Simulation summary

DFT-PBE gives TiZr2N3 (#164) a unit cell volume of 67.76 Å³, a number of atoms in the cell of 6 and a volume per atom of 11.29 Å³.